DFT results

Within DFT-r2SCAN, NiTcSb<sub>2</sub>O<sub>6</sub> (space group R3) is found to have a volume of the conventional unit cell (hexagonal axes, Z = 3) of 478.2 Å³ and a volume per atom of 15.94 Å³.
Within DFT-PBEsol, Pd<sub>2</sub>Pt<sub>2</sub>Si (space group Cmmm) is found to have a cell volume V of 150.4 Å³, a number of atoms in the cell of 10 and a volume per atom of 15.04 Å³.